Crystal; Symmetry; Theory; Result
body-centered cubic Nb; -; PBEsol; volume of the conventional unit cell (2 atoms) 34.81 Å³
Ta2V2WMo; P4mm; LDA; "unit-cell volume 89.55 Å³; number of formula units Z 1"
Ga2SeS; P-3m1; revPBE+D3(BJ); "unit cell volume 183.0 Å³; number of formula units Z 2"
Rb4PbP2; R-3m; r2SCAN; "volume of the conventional unit cell (hexagonal axes) 913.5 Å³; number of formula units Z 3"
VRu3; Pm-3m; optB88-vdW; "conventional cell volume 55.50 Å³; number of atoms in the cell 4; volume per atom 13.87 Å³"
Sr2LaAgF8; I4/mmm; r2SCAN; volume of the unit cell (24 atoms) 386.3 Å³
B1 LaS; -; r2SCAN+SOC; unit cell volume (8 atoms) 204.2 Å³
MgHgSi2S6; R3; MACE-MPA-0 (machine-learned potential); "volume of the unit cell (hexagonal axes) 579.0 Å³; number of atoms in the cell 30"
P2Se; P2_1/m; vdW-DF3-opt2; "cell volume 126.2 Å³; number of formula units Z 2; volume per atom 21.04 Å³"
hexagonal NiTe; -; r2SCAN+rVV10; cell volume (4 atoms) 72.04 Å³
Mg4Pt2PdAg; R-3m; r2SCAN; "unit-cell volume (hexagonal axes) 385.7 Å³; number of atoms in the cell 24; volume per atom 16.07 Å³"
MnFe2Ni; P4/mmm; CHGNet 0.3.0 (machine-learned potential); unit cell volume (4 atoms) 42.37 Å³